DFT results

Formula, Space group, Case, Method, Remark, Result
Zr2VPd9, P4/mmm, -, DFT-r2SCAN, -, mean Bader charge (Zr) 1.81 e; mean Bader charge (V) 1.25 e; mean Bader charge (Pd) -0.54 e
ScPt9Sn2, P4/mmm, -, DFT-r2SCAN, -, mean Bader charge (Sc) 1.73 e; mean Bader charge (Pt) -0.47 e; mean Bader charge (Sn) 1.23 e
Y2Pt6Al, C2/m, -, DFT-r2SCAN, -, elastic constant (C44) 28.9 GPa; elastic constant (C55) 46.3 GPa; elastic constant (C66) 87.7 GPa; elastic constant (C15) 8.1 GPa; elastic constant (C25) -3.2 GPa; elastic constant (C35) 12.7 GPa
CaZrPt2, P4/mmm, -, DFT-r2SCAN, "metallic, and in good metals electrons carry most of the heat", electronic thermal conductivity by Wiedemann Franz at 300 K 39 W/(m K); bulk over shear modulus 2.52; longitudinal sound speed 3.82 km/s; transverse sound speed 1.94 km/s; mean sound speed 2.18 km/s; Debye temperature 238 K; minimum lattice thermal conductivity 0.58 W/(m K)
RbAg2TeBr8, P-1, -, DFT-HSE06, -, sizes of the largest moments within atomic spheres (Br) 0.25 μB; sizes of the largest moments within atomic spheres (Ag) 0.12 μB
LiUBr5, C2/c, -, r2SCAN+U, -, energy above hull 42 meV/atom; density 4.15 g/cm³
amorphous indium tin germanium zinc oxide (In0.3Sn0.27Ge0.26Zn0.17O1.68), -, -, DFT-r2SCAN, a learned potential made the glass, static dielectric constant 13.043
La4V5Si4O22, C2/m, -, DFT-r2SCAN, -, formation energy -3.19 eV/atom
Cu2Si2As3P, C2, -, DFT-r2SCAN, -, unscreened plasma energy of free electrons 3.61 eV; least unscreened plasma energy over polarisations 3.55 eV; lowest plasmon 17.47 eV; sunlight absorbed by an opaque piece 55 %; daylight through a 10 nm film 75 %; width of hyperbolic range 0.00 eV
Zr3TiNb2N, Fd-3m, -, DFT-r2SCAN, -, volume 17.7 Å³/atom
KAgNpBr6, P-31c, -, r2SCAN+rVV10, -, energy above hull 26 meV/atom; cohesive energy 3.44 eV/atom; density 4.60 g/cm³; formation energy with spin-orbit coupling -1.442 eV/atom
Tl3BiPu2S6, C2/m, -, r2SCAN+rVV10, -, volume 26.9 Å³/atom
Li2PbOsCl8, P-1, -, r2SCAN+rVV10 shifted to the HSE06 gap, -, calculated onset above band gap 0.08 eV; onset of direct absorption at 10 per μm 1.59 eV; direct absorption at 589 nm 0.99 per μm; efficiency of an ideal solar cell 0.5 μm thick by direct absorption 27.1 %
wurtzite-stannite Cu2CdSiSe4, -, -, r2SCAN with HSE06 band edges, -, p type limit above valence band 0.07 eV; n type limit below conduction band 0.71 eV
TaNb2Au6Ga3, Cmmm, -, TM, -, density of states within about 0.4 eV of the Fermi level 0.518 states/eV per atom
LiCu5Br6, P3m1, -, r2SCAN+rVV10, -, mean electron effective mass 0.33 m_e
ScPdPtZn, I-4m2, -, DFT-r2SCAN, -, volume 15.6 Å³/atom
Sc8Hf2Zr, C2/m, -, DFT-r2SCAN, -, resistivity times mean free path along worst axis 39.9 ×10⁻¹⁶ Ω m²
SrVO2(SeO3)F, Pbca, lithium substitutional on strontium, r2SCAN with HSE06 band edges, further charges may be stable, transition level above valence band (+1/-1) 1.24 eV; transition level below conduction band (+1/-1) 3.24 eV
RaAc2O4, Fd-3m, -, DFT-HSE06, -, formation energy -3.09 eV/atom
Ba3Ga2Si2, Immm, -, DFT-r2SCAN, -, mean Bader charge (Ba) 1.17 e; mean Bader charge (Ga) -0.46 e; mean Bader charge (Si) -1.29 e
CsAgPuBr5, C2/c, -, r2SCAN+rVV10, -, energy above hull 63 meV/atom; cohesive energy 3.44 eV/atom; density 4.94 g/cm³; formation energy with spin-orbit coupling -1.541 eV/atom
Ir5NiCu4, P3m1, -, DFT-r2SCAN, -, volume 13.1 Å³/atom
MgGa6, P4/mmm, -, DFT-r2SCAN, -, "electrons per atom (filled shells, Ga 4s) 1.2; band centre from the Fermi level (filled shells, Ga 4s) -5.76 eV; electrons per atom (filled shells, Ga 4p) 2.0; band centre from the Fermi level (filled shells, Ga 4p) -3.98 eV"
NbFe2Rh3, P4/nmm, -, DFT-r2SCAN, -, largest atomic moment 3.37 μB; magnetisation 0.00 T; size of the spin polarisation at Fermi level 0.00 %; lead of parallel spins over the best other order -15 meV per magnetic atom
Sc2CuIn8, P4/mmm, -, DFT-r2SCAN, -, width of hyperbolic range 0.00 eV; mean interband ε2 from 800 to 2500 nm 54
NbW2Mo, F-43m, -, DFT-r2SCAN, "metallic, and in good metals electrons carry most of the heat", electronic thermal conductivity by Wiedemann Franz at 300 K 140 W/(m K); bulk over shear modulus 2.26; longitudinal sound speed 5.52 km/s; transverse sound speed 2.91 km/s; mean sound speed 3.26 km/s; Debye temperature 383 K; minimum lattice thermal conductivity 0.98 W/(m K)
Ag2CuIn, Imm2, -, PET-OMat-S (machine-learned potential), doubtful, lowest optical phonon at the zone centre (negative if imaginary) 81.05 cm⁻¹
Sr3AlHO4, I4/mcm, "(100)-oriented surface, outermost layer Sr, subsurface 2 O, from the bulk band edges", DFT-HSE06, "The ionisation energy lies outside the usual range, so it may be wrong; The electron affinity lies outside the usual range, so it may be wrong", surface ionization energy 2.01 eV
EuGeF6, Fm-3m, -, DFT-HSE06, -, calculated band gap 2.44 eV
TiV3W2, P-3m1, -, DFT-r2SCAN, -, field gradient Vzz (Ti) 0.85 ×10²¹ V/m²; field gradient's asymmetry (Ti) 0.00; quadrupole coupling size (Ti) 5.05 MHz; highest NQR line (Ti) 1.08 MHz; field gradient Vzz (V) 1.19 ×10²¹ V/m²; field gradient's asymmetry (V) 0.14
Pb2Cd2S3Te, Cm, "(010)-oriented surface, 4.1 Å thick film", GAM, -, surface electron affinity 2.76 eV